{"formula": "Li₄NbO₄", "sg": "I4/m", "xc": "PET-OMAD-S (machine-learned potential)", "unit cell volume (Z = 2) [Å³]": 190.1, "volume per atom [Å³]": 10.56}
{"formula": "KLi2(OH)3", "sg": "P21/m", "xc": "r²SCAN+rVV10", "unit cell volume [Å³]": 165.4, "number of atoms in the cell": 18}
{"formula": "NbVW", "sg": "P4/nmm", "xc": "MACE-MPA-0 (machine-learned potential)", "unit cell volume [Å³]": 96.01, "number of formula units Z": 2, "volume per atom [Å³]": 16.00}
{"formula": "InN", "sg": "F4̄3m", "xc": "MACE-MPA-0 (machine-learned potential)", "unit cell volume [Å³]": 129.7, "number of formula units Z": 4, "volume per atom [Å³]": 16.21}
{"formula": "ZrTaCoSi₂", "sg": "I4̄m2", "xc": "SevenNet-l3i5 (machine-learned potential)", "unit cell volume [Å³]": 159.0, "number of atoms in the cell": 10, "volume per atom [Å³]": 15.90}
{"formula": "La2CdSnO6", "sg": "P21/c", "xc": "DFT-PBEsol", "unit cell volume [Å³]": 282.6, "number of formula units Z": 2}
{"formula": "Ca₂RuH₆", "sg": "Fm3̄m", "xc": "DFT (LDA)", "unit cell volume [Å³]": 349.2, "number of formula units Z": 4, "volume per atom [Å³]": 9.701}
{"formula": "alpha-As2Te3", "sg": "C2/m", "xc": "revPBE", "remark": "it relaxed far from the starting structure", "unit cell volume (20 atoms) [Å³]": 921.4}
{"formula": "ZrMoSe₄", "sg": "P6̄m2", "xc": "GFN1-xTB (tight binding)", "remark": "doubtful: it relaxed to a cell whose proportions differ from the given one's by over 8%", "unit cell volume [Å³]": 131.7, "number of formula units Z": 1}
{"formula": "BeZnSe₂", "sg": "Pm", "xc": "hybrid DFT (HSE06)", "unit cell volume [Å³]": 79.75, "number of atoms in the cell": 4}
{"formula": "Mg3TiSe5", "sg": "C2/c", "xc": "r²SCAN+rVV10", "unit cell volume [Å³]": 770.0, "number of formula units Z": 4}
{"formula": "PtNiGeSi", "sg": "Pmn2₁", "xc": "MACE-MPA-0 (machine-learned potential)", "unit cell volume [Å³]": 117.0, "number of atoms in the cell": 8}